First-principles data

[r2SCAN+rVV10] Nd₂Sb (I4/mmm): energy above hull (E_hull) = 0.0 meV/atom, total DOS at the Fermi energy = 0.84 per eV per atom, bare Sommerfeld coefficient = 5.97 mJ/(mol K²), calculated density = 7.45 g/cm^3, total moment (4f moments not included) = 0.73 μB per formula unit, formation energy E_f calculated with spin–orbit coupling (SOC) = -1.037 eV per atom
[r²SCAN] Cu₃Cr₈SnS₁₆ (R3m): vibrational contribution to the entropy at 50 K = 42 J/(mol K), vibrational contribution to the entropy at 100 K = 174 J/(mol K), vibrational contribution to the entropy at 200 K = 470 J/(mol K), vibrational contribution to the entropy at 298 K = 703 J/(mol K), vibrational contribution to the entropy at 600 K = 1162 J/(mol K), vibrational contribution to the entropy at 1000 K = 1509 J/(mol K)
[r²SCAN] CeNiSi (I4₁md): energy above hull (E_hull) = 4 meV/atom, cohesive energy per atom = 5.17 eV per atom, total DOS at the Fermi energy = 1.29 per eV per atom, bare Sommerfeld coefficient = 9.12 mJ/(mol K²), calculated density = 6.65 g/cm^3
[r²SCAN] K2Pt(CN)4 (Pccn): vibrational contribution to the entropy at 50 K = 47 J/(mol K), vibrational contribution to the entropy at 100 K = 113 J/(mol K), vibrational contribution to the entropy at 200 K = 217 J/(mol K), vibrational contribution to the entropy at 298 K = 294 J/(mol K), vibrational contribution to the entropy at 600 K = 450 J/(mol K), vibrational contribution to the entropy at 1000 K = 574 J/(mol K)
[r²SCAN] HfRhIrAl (I-4m2): energy above hull (E_hull) = 17 meV/atom, cohesive energy per atom = 6.72 eV per atom, total DOS at the Fermi energy = 0.21 per eV per atom, bare Sommerfeld coefficient = 1.96 mJ/(mol K²), calculated density = 13.46 g/cm^3, formation energy E_f calculated with spin–orbit coupling (SOC) = -1.089 eV per atom
[r²SCAN] SrFe3Si2 (P63/mmc): energy above hull (E_hull) = 22 meV/atom, cohesive energy per atom = 4.49 eV per atom, total DOS at the Fermi energy = 0.46 per eV per atom, bare Sommerfeld coefficient = 6.54 mJ/(mol K²), calculated density = 5.12 g/cm^3
[PBEsol+DMFT] Ir₈Pd (100) surface (I4/mmm), 8.1 Å slab: Sommerfeld coefficient γ = 27.144 mJ/(mol K²)
[PBEsol+DMFT] Fe₅SnAl₄ (P4/mmm): Sommerfeld coefficient γ = 53.32 mJ/(mol K²)
[PBEsol+DMFT] Ni₃SnN (Pm-3m): Sommerfeld coefficient γ = 11.590 mJ/(mol K²)
[r2SCAN+U] SrAg3Ni4O12 (Im-3): energy above hull (E_hull) = 54 meV/atom, total DOS at the Fermi energy = 0.24 per eV per atom, bare Sommerfeld coefficient = 11.2 mJ/(mol K²), calculated density = 6.85 g/cm^3
[r²SCAN] Li₄RhIn (P2₁/m): energy above hull (E_hull) = 29 meV/atom, cohesive energy per atom = 2.61 eV per atom, total DOS at the Fermi energy = 0.39 per eV per atom, bare Sommerfeld coefficient = 5.52 mJ/(mol K²), calculated density = 4.40 g/cm^3
[r2SCAN+rVV10] BaSrPdIn (R3m): energy above hull (E_hull) = 113 meV/atom, cohesive energy per atom = 3.31 eV per atom, total DOS at the Fermi energy = 0.81 per eV per atom, bare Sommerfeld coefficient = 7.64 mJ/(mol K²), calculated density = 4.78 g/cm^3
[r²SCAN] Hf₃Mn₂Pt (P4/mmm): energy above hull (E_hull) = 113 meV/atom, cohesive energy per atom = 5.61 eV per atom, total DOS at the Fermi energy = 0.35 per eV per atom, bare Sommerfeld coefficient = 4.92 mJ/(mol K²), calculated density = 14.21 g/cm^3, formation energy E_f calculated with spin–orbit coupling (SOC) = -0.410 eV per atom
[r²SCAN] Ca5PtAu4 (P4/mmm): energy above hull (E_hull) = 41 meV/atom, cohesive energy per atom = 3.82 eV per atom, total DOS at the Fermi energy = 0.54 per eV per atom, bare Sommerfeld coefficient = 12.6 mJ/(mol K²), calculated density = 8.57 g/cm^3, formation energy E_f calculated with spin–orbit coupling (SOC) = -0.832 eV per atom
[PBEsol+DMFT] Sc₂NiAl (110) surface (P4/mmm), 6.8 Å slab: Sommerfeld coefficient γ = 10.616 mJ/(mol K²)
[r²SCAN] Sc₄Sb₂O (I4/mmm): energy above hull (E_hull) = 89 meV/atom, cohesive energy per atom = 5.01 eV per atom, total DOS at the Fermi energy = 0.53 per eV per atom, bare Sommerfeld coefficient = 8.75 mJ/(mol K²), calculated density = 5.21 g/cm^3, formation energy E_f calculated with spin–orbit coupling (SOC) = -1.570 eV per atom